Computed values

cubic MgZrO3 (magnesium zirconate) (Pm-3m, #221); PBE; unit cell volume: 69.22 Å³; number of formula units Z: 1
rhombohedral Mn2AlCr3S8 (R-3m, #166); r2SCAN; unit cell volume (hexagonal axes): 775.7 Å³; number of formula units Z: 3
trigonal Ca3SnCl8 (P3m1, #156); rev-vdW-DF2; unit cell volume: 335.9 Å³; number of formula units Z: 1
monoclinic Nb3WS8 (C2/m, #12); r²SCAN+D3(BJ); unit cell volume: 451.1 Å³; number of formula units Z: 2
HfSnO4 (P21/m); PET-OMAD-S (machine-learned potential); unit cell volume: 137.2 Å³; number of formula units Z: 2
PbZn3SSe3 (Pmm2); r2SCAN; unit cell volume: 201.7 Å³; number of formula units Z: 1
PdSeS (Pca21); PBEsol; unit cell volume: 231.3 Å³; number of formula units Z: 4
Ca4InGa5Si2 (Imm2); r2SCAN; unit cell volume: 554.7 Å³; number of formula units Z: 2
monoclinic Ca4PBiBr2 (P2/m, #10); r2SCAN; unit cell volume: 240.8 Å³; number of formula units Z: 1; volume per atom: 30.10 Å³
W3CAs (Cmcm); HSE06; unit cell volume (20 atoms): 270.9 Å³
Rb2NaNF6 (Fm-3m); PBEsol; unit cell volume: 544.7 Å³; number of atoms in the cell: 40; volume per atom: 13.62 Å³
monoclinic Ba4Ru2SO7 (C2/m, #12); PBEsol; unit cell volume (Z = 2): 446.0 Å³
SrV2O6 (C2/m); r2SCAN; unit cell volume (Z = 2): 276.8 Å³
RbLi2Sc3O6 (P-3m1); r²SCAN+rVV10; unit cell volume (Z = 1): 137.4 Å³; volume per atom: 11.45 Å³
tetragonal KWO2N (P4mm, #99); r²SCAN+rVV10; unit cell volume: 65.90 Å³; number of atoms in the cell: 5
triclinic CuAgGeS2Te (P1, #1); PBE0-1/3+SOC; unit cell volume (6 atoms): 139.0 Å³
Ga3Te2Se (Cm); rev-vdW-DF2; unit cell volume (Z = 4): 694.3 Å³
orthorhombic Ge3CO8 (Cmmm, #65); PBEsol; unit cell volume (24 atoms): 210.7 Å³
monoclinic CaZn2P2 (C2/m, #12); PET-OMat-S (machine-learned potential); unit cell volume: 194.0 Å³; number of formula units Z: 2
monoclinic Pb2ZrSnO6 (Cm, #8); r2SCAN; unit cell volume (Z = 2): 284.9 Å³
C14H16CuN8O10 (P-1); r²SCAN+rVV10; unit cell volume (Z = 1): 450.8 Å³
triclinic PdTiS2 (P-1, #2); r²SCAN+rVV10; unit cell volume: 1210 Å³; number of formula units Z: 18
cubic Mg6Zn2N (Fm-3m, #225); rev-vdW-DF2; unit cell volume (Z = 4): 629.0 Å³
tetragonal Au5Pt (P4/mmm, #123); EAM (force field); unit cell volume: 100.0 Å³; number of formula units Z: 1
monoclinic Au2In2S3Se (C2, #5); PET-MAD-S 1.6 (machine-learned potential); unit cell volume: 402.0 Å³; number of atoms in the cell: 16
stranskiite (CuZn2(AsO4)2); r2SCAN; unit cell volume: 155.9 Å³; number of atoms in the cell: 13
orthorhombic IrGeP (Pmn21, #31); PBEsol; unit cell volume: 94.16 Å³; number of formula units Z: 2
NiAu2Si (I4/mmm); vdW-DF3-opt2; unit cell volume (8 atoms): 118.9 Å³
Cs2SrVI6 (Fm-3m); r²SCAN+U+rVV10; unit cell volume (40 atoms): 1749 Å³; volume per atom: 43.72 Å³
magnesite (magnesium carbonate); PBEsol; unit cell volume (hexagonal axes): 279.4 Å³; number of atoms in the cell: 30; volume per atom: 9.314 Å³
Ga6PAs5 (P-4m2); PBEsol; unit cell volume (12 atoms): 266.5 Å³
orthorhombic Ti5Si (Cmmm, #65); HSE06; unit cell volume (12 atoms): 192.6 Å³